Within r²SCAN with HSE06's shift, amorphous Si71Li29 oxide (remark: a learned potential made the glass) is found to have a calculated Tauc-plot optical bandgap of 6.991 eV and a n at 633 nm of 1.526. glassy SbS (atomic ratio Sb:S = 47:53) was studied in r²SCAN with HSE06's shift (remark: a learned potential made the glass; this method failed a lab check: Tauc gap, between like materials), where its calculated Tauc-plot optical bandgap equals 1.288 eV. glassy Al–Ti–Mg–O (28.2 at.% Al, 7.5 at.% Ti, 3.5 at.% Mg and 60.8 at.% O) was studied in r²SCAN with HSE06's shift (remark: a learned potential made the glass), where its calculated Tauc-plot optical bandgap equals 4.369 eV and its n at 633 nm equals 1.841. glassy Sn–Zn–W–O (25.4 at.% Sn, 7 at.% Zn, 2.4 at.% W and 65.2 at.% O) was studied in r²SCAN with HSE06's shift (remark: a learned potential made the glass), where its calculated Tauc-plot optical bandgap equals 2.804 eV and its n at 633 nm equals 2.075. Within r²SCAN with HSE06's shift, glassy GeSbTeSe (atomic ratio Ge:Sb:Te:Se = 23:39:23:15) (remark: a learned potential made the glass; this method failed a lab check: Tauc gap, between like materials) is found to have a calculated Tauc-plot optical bandgap of 0.483 eV. Within r²SCAN with HSE06's shift, glassy Al–Si–O (22.6 at.% Al, 14.5 at.% Si and 62.9 at.% O) (remark: a learned potential made the glass) is found to have a calculated Tauc-plot optical bandgap of 6.058 eV and a n at 633 nm of 1.575. Within r²SCAN with HSE06's shift, amorphous Ge30Se52Te13S5 (remark: a learned potential made the glass; this method failed a lab check: Tauc gap, between like materials) is found to have a calculated Tauc-plot optical bandgap of 1.408 eV. glassy Zr–Ba–Si–O (21.7 at.% Zr, 12.4 at.% Ba, 3.4 at.% Si and 62.5 at.% O) was studied in r²SCAN with HSE06's shift (remark: a learned potential made the glass), where its calculated Tauc-plot optical bandgap equals 5.222 eV and its n at 633 nm equals 1.961. glassy Al–Y–O (36.4 at.% Al, 3.6 at.% Y and 60 at.% O) was studied in r²SCAN with HSE06's shift (remark: a learned potential made the glass), where its calculated Tauc-plot optical bandgap equals 5.769 eV and its n at 633 nm equals 1.705. amorphous Si60Al24Zn16 oxide was studied in r²SCAN with HSE06's shift (remark: a learned potential made the glass), where its calculated Tauc-plot optical bandgap equals 5.418 eV and its n at 633 nm equals 1.578. Within r²SCAN with HSE06's shift, glassy Ta–Ga–Si–O (23.2 at.% Ta, 4.2 at.% Ga, 2.7 at.% Si and 69.8 at.% O) (remark: a learned potential made the glass) is found to have a calculated Tauc-plot optical bandgap of 4.744 eV and a n at 633 nm of 1.989. amorphous Zr94Al6 oxide was studied in r²SCAN with HSE06's shift (remark: a learned potential made the glass), where its calculated Tauc-plot optical bandgap equals 5.107 eV and its n at 633 nm equals 2.177. amorphous Hf72Si28 oxynitride with 11% N was studied in r²SCAN with HSE06's shift (remark: a learned potential made the glass), where its calculated Tauc-plot optical bandgap equals 4.521 eV and its n at 633 nm equals 2.007. Within r²SCAN with HSE06's shift, amorphous P13Te76Se11 (remark: a learned potential made the glass; this method failed a lab check: Tauc gap, between like materials) is found to have a calculated Tauc-plot optical bandgap of 0.297 eV. amorphous Hf90Ti10 oxide was studied in r²SCAN with HSE06's shift (remark: a learned potential made the glass), where its calculated Tauc-plot optical bandgap equals 4.316 eV and its n at 633 nm equals 2.117. Within r²SCAN with HSE06's shift, amorphous La50Sr32Zr18 oxide (remark: a learned potential made the glass) is found to have a calculated Tauc-plot optical bandgap of 4.89 eV and a n at 633 nm of 2.010. glassy GaGeSe (atomic ratio Ga:Ge:Se = 5:16:79) was studied in r²SCAN with HSE06's shift (remark: a learned potential made the glass; this method failed a lab check: Tauc gap, between like materials), where its calculated Tauc-plot optical bandgap equals 1.657 eV. Within r²SCAN with HSE06's shift, amorphous B30Si26Mg24P20 oxide (remark: a learned potential made the glass) is found to have a calculated Tauc-plot optical bandgap of 7.295 eV and a n at 633 nm of 1.504. glassy Ta–Nb–O (22.9 at.% Ta, 5.7 at.% Nb and 71.4 at.% O) was studied in r²SCAN with HSE06's shift (remark: a learned potential made the glass), where its calculated Tauc-plot optical bandgap equals 4.486 eV and its n at 633 nm equals 2.126. Within r²SCAN with HSE06's shift, glassy Al–Si–K–O (23.6 at.% Al, 9.5 at.% Si, 8.3 at.% K and 58.6 at.% O) (remark: a learned potential made the glass) is found to have a calculated Tauc-plot optical bandgap of 5.586 eV and a n at 633 nm of 1.523.